DFT results

r²SCAN with spin–orbit coupling gives holes in pyrite-type PtBi₂ (remark: The undoped crystal's own electrons and holes change the coefficient by 10 μV/K or more up to 10²¹ per cm³ at 300 K, up to 10²¹ at 600 K and up to 10²¹ at 900 K, and the second set's often at heavier doping and lower temperature too. Those values hang on the overlap, and on giving electrons and holes the same relaxation time. HSE06 gives these bands no gap) a Seebeck coefficient α for a doping density of 1e+18/cm³ at 900 K of 3 uV/K, a Seebeck coefficient α for a doping density of 1e+19/cm³ at 900 K of 3 uV/K, a Seebeck coefficient α for a doping density of 1e+20/cm³ at 900 K of 6 uV/K and a Seebeck coefficient α for a doping density of 1e+21/cm³ at 900 K of 23 uV/K.